Simulation summary

DFT (r2SCAN) run on Pd5CuAg4 intermetallic (space group P4/mmm) finished: volume-normalized absorption cross section of a small nanosphere in water (400–700 nm) = 22 μm²/μm³, volume-normalized absorption cross section of a small nanosphere in water (700–1350 nm) = 5.8 μm²/μm³